Computed values

Compound & Symmetry & System & Functional & Result \\
\hline
Mg3ZnO4 & Cm & N on O's site, site 2a at 0.3 0 0.3, in the growth that favours it most & r2SCAN with HSE06 band edges & defect formation energy at the valence band maximum (q = +2) 1.81 eV; defect formation energy at the valence band maximum (q = 0) 2.92 eV; defect formation energy at the valence band maximum (q = -1) 5.44 eV \\
LuYO3 & P63/mmc & - & r2SCAN shifted to the HSE06 gap & refractive index perpendicular to the c axis at 589 nm 1.96; n (E ∥ c, λ = 589 nm) 1.90 \\